Within GGA-PBEsol, the scandium hafnium phosphide ScHfP2 in R-3m is found to have a conventional cell volume (hexagonal axes) of 212.1 Å³ and a number of formula units Z of 3. Within MACE-MPA-0 (machine-learned potential), Ge3Si in C2/m is found to have a conventional cell volume of 359.6 Å³, a number of formula units Z of 4 and a volume per atom of 22.47 Å³. the Ba-Pd-Au compound BaPdAu2 in R-3m was studied in r²SCAN, where its conventional cell volume (hexagonal axes, 12 atoms) equals 307.3 Å³ and its volume per atom equals 25.61 Å³. Within r²SCAN+U+rVV10, the cesium gallium titanium iodide Cs2GaTiI6 in Immm is found to have a conventional cell volume (Z = 2) of 827.8 Å³. Within GGA-PBEsol, the Ti-Nb compound TiNb2 in Fd-3m is found to have a conventional cell volume (Z = 8) of 436.3 Å³ and a volume per atom of 18.18 Å³. GeP2 (germanium diphosphide) in Pmc21 was studied in r²SCAN, where its conventional cell volume (Z = 4) equals 282.5 Å³ and its volume per atom equals 23.54 Å³. the Hf-Ta-Mo compound HfTaMo2 in Fm-3m was studied in r²SCAN, where its conventional cell volume equals 276.6 Å³ and its number of atoms in the cell equals 16. the Ta-Pt compound TaPt2 in I4/mmm was studied in r²SCAN, where its conventional cell volume (6 atoms) equals 96.93 Å³.